Simulation summary

| Compound | Space group | Functional | Result |
|---|---|---|---|
| In<sub>2</sub>Ba<sub>3</sub>O<sub>5</sub>Se | P4/mmm | r²SCAN | conduction-band effective mass parallel to the ab plane 0.24 mₑ; electron m* (∥ c) 0.22 mₑ |
| IrSrF<sub>6</sub> | P-1 | r²SCAN | m<sub>e</sub>* at 10° from the (100) plane normal 7.0 mₑ; effective electron mass along a direction 15° from [010] 15 mₑ |
| AlMgF<sub>5</sub> | P2<sub>1</sub>2<sub>1</sub>2<sub>1</sub> | r²SCAN | m<sub>e</sub>*[010] 0.54 mₑ; electron m* (∥ c) 0.54 mₑ; effective electron mass in the a direction 0.55 mₑ |
| Ba5PdSe4 | I4/mmm | r²SCAN+rVV10 | conduction-band effective mass parallel to the ab plane 0.17 mₑ |
| Cs<sub>2</sub>PoOF<sub>4</sub> | Cmcm | r²SCAN | effective electron mass in the a direction 1.6 mₑ; electron m* (∥ c) 1.6 mₑ; m<sub>e</sub>*[010] 4.1 mₑ |
| AgCaAsO<sub>4</sub> | Cmcm | r²SCAN | electron m* (∥ c) 0.30 mₑ; m<sub>e</sub>*[010] 0.42 mₑ; effective electron mass in the a direction 0.49 mₑ |
| AgAlS<sub>2</sub>O<sub>8</sub> | C2/m | r²SCAN | electron effective mass m<sub>e</sub>* at 17° to [101] 0.60 mₑ; m<sub>e</sub>*[010] 0.61 mₑ; electron effective mass m<sub>e</sub>* at 12° to [10−1] 0.69 mₑ |
| C<sub>12</sub>H<sub>13</sub>NO<sub>8</sub> | P-1 | r²SCAN+rVV10 | effective electron mass at 11° to the c direction 2.4 mₑ; electron effective mass m<sub>e</sub>* at 19° from a 18 mₑ |
| MoCa<sub>2</sub>BaN<sub>4</sub> | Pbca | r²SCAN | effective electron mass in the a direction 0.97 mₑ; electron m* (∥ c) 1.9 mₑ; m<sub>e</sub>*[010] 8.2 mₑ |
| C<sub>2</sub>H<sub>6</sub>O<sub>2</sub>S | Cmcm | r²SCAN+rVV10 | effective electron mass in the a direction 0.72 mₑ; electron m* (∥ c) 0.81 mₑ; m<sub>e</sub>*[010] 0.83 mₑ |
| gamma-cobalt(II) metavanadate | - | r²SCAN+U | effective electron mass at 6° to the c direction 2.1 mₑ; m<sub>e</sub>* at 5° from the (100) plane normal 4.0 mₑ; electron effective mass at 5° from the normal to the ac plane 26 mₑ |
| TiSn(BO3)2 | R-3 | r²SCAN | conduction-band effective mass parallel to the ab plane 4.3 mₑ; electron m* (∥ c) 5.7 mₑ |
| YCeO<sub>2</sub>S | P3m1 | r²SCAN | conduction-band effective mass parallel to the ab plane 2.6 mₑ; electron m* (∥ c) 2.8 mₑ |
| Ba2In2O5 | I-42m | r²SCAN | conduction-band effective mass parallel to the ab plane 0.37 mₑ; electron m* (∥ c) 0.42 mₑ |
| C28H20N2 | P-1 | r²SCAN+rVV10 | electron effective mass m<sub>e</sub>* at 15° to [01−1] 1.7 mₑ; electron effective mass m<sub>e</sub>* at 9° from a 3.9 mₑ; electron effective mass m<sub>e</sub>* at 4° to [1−1−1] 16 mₑ |
| PtSr<sub>2</sub>O<sub>4</sub> | Pbam | r²SCAN | electron m* (∥ c) 0.96 mₑ; effective electron mass in the a direction 2.1 mₑ; m<sub>e</sub>*[010] 7.4 mₑ |
| CuGd<sub>2</sub>KSe<sub>4</sub> | Cmcm | r²SCAN+rVV10 | effective electron mass in the a direction 0.34 mₑ; m<sub>e</sub>*[010] 1.1 mₑ; electron m* (∥ c) 3.8 mₑ |
| Co<sub>5</sub>KS<sub>8</sub> | C2/m | r²SCAN | electron effective mass m<sub>e</sub>* at 24° to [101] 1.3 mₑ; m<sub>e</sub>*[010] 2.1 mₑ; electron effective mass m<sub>e</sub>* at 17° to [10−1] 28 mₑ |
| CeLiOSe | P4/nmm | r²SCAN | conduction-band effective mass parallel to the ab plane 3.0 mₑ |
| C9H14BrNO | Cc | r²SCAN+rVV10 | m<sub>e</sub>*[010] 2.3 mₑ; electron effective mass m<sub>e</sub>* at 5° to [10−1] 3.7 mₑ; electron effective mass m<sub>e</sub>* at 23° to [101] 12 mₑ |
| Er<sub>2</sub>TeSe<sub>2</sub> | Immm | r²SCAN+rVV10 | effective electron mass in the a direction 0.18 mₑ; electron m* (∥ c) 0.55 mₑ; m<sub>e</sub>*[010] 1.2 mₑ |
| V<sub>2</sub>Ta<sub>2</sub>GaSe<sub>8</sub> | Imm2 | r²SCAN | m<sub>e</sub>*[010] 0.62 mₑ; effective electron mass in the a direction 1.6 mₑ; electron m* (∥ c) 5.3 mₑ |
| MoBa<sub>3</sub>O<sub>6</sub> | R-3 | r²SCAN | conduction-band effective mass parallel to the ab plane 1.4 mₑ; electron m* (∥ c) 1.8 mₑ |
| LaCu2CmO4 | P-3m1 | r²SCAN | conduction-band effective mass parallel to the ab plane 1.1 mₑ; electron m* (∥ c) 1.7 mₑ |